DFT results

Cd2SeS [P-4m2], S(i) defect | hybrid DFT (HSE06) | E(2+/1+) - E_VBM: 0.07 eV | E_CBM - E(2+/1+): 1.69 eV | E(1+/0) - E_VBM: 0.48 eV | E_CBM - E(1+/0): 1.28 eV
BaO2 [C2/c], V(Ba) defect | r2SCAN with HSE06 band edges (remark: further charges may be stable) | E(1−/2−) - E_VBM: 1.20 eV | E_CBM - E(1−/2−): 3.79 eV